DFT results

KLaHf2Te2O12 [P-3] by r²SCAN -> conventional cell volume (Z = 1) 275.2 Å³
Na2N2C2SO [Pm] by r²SCAN+D3(BJ) -> conventional cell volume 131.9 Å³, number of atoms in the cell 8, volume per atom 16.48 Å³
CoCu6Al [P4/mmm] by GGA-PBEsol -> conventional cell volume 92.00 Å³, number of atoms in the cell 8
BaBeTe2 [R-3m] by WC -> conventional cell volume (hexagonal axes, Z = 3) 350.8 Å³
SrLa2Ni2B2ON2 [I4/mmm] by r²SCAN+rVV10 -> conventional cell volume (Z = 2) 275.0 Å³
Rb3DyHo2O6 [C2/m] by r²SCAN -> conventional cell volume 405.1 Å³, number of formula units Z 2, volume per atom 16.88 Å³
VSiGe [P3112] by GGA-PBEsol -> conventional cell volume (Z = 3) 119.9 Å³
BaAlGaO3Cl2 [P-62c] by SevenNet-0 (machine-learned potential) -> conventional cell volume (Z = 2) 282.8 Å³
Ni2RhAl5 [P2] by r²SCAN -> conventional cell volume (Z = 1) 106.3 Å³
GeSi4 [Imm2] by r²SCAN -> conventional cell volume 411.4 Å³, number of formula units Z 4
LiZnVO4 [R3] by r²SCAN -> conventional cell volume (hexagonal axes) 1632 Å³, number of atoms in the cell 126
Cr6Al2O [P-3m1] by GGA-PBEsol -> conventional cell volume 101.7 Å³, number of formula units Z 1
AuAlSe2 [I-42d] by N12 -> conventional cell volume (Z = 4) 381.9 Å³
Ca2Pt2Hg [Immm] by r²SCAN -> conventional cell volume 222.6 Å³, number of formula units Z 2
CdAlSbTe [Pmm2] by r²SCAN -> conventional cell volume (12 atoms) 385.1 Å³
Ag4As4Se7S [R3m] by GGA-PBEsol -> conventional cell volume (hexagonal axes) 969.7 Å³, number of atoms in the cell 48, volume per atom 20.20 Å³